Formula & Space group & Case & Theory & Result \\
\hline
GeTe(111) (Fm-3m)/Ac2O3(0001) (P-3m1) & - & - & r²SCAN+rVV10 & interfacial work of separation 0.53 J m-2; shortest distance across the interface 3.05 Å; interfacial dipole 0.51 eV \\
Fe3O2(PO4)2 & P21/c & at 600 K & r²SCAN+U & third-order force as a percentage of the second-order force for classical thermal displacements 21; percentage contribution of four-phonon processes to the scattering of heat-carrying phonons 29; Wigner coherence term as a percentage of total κL 43 \\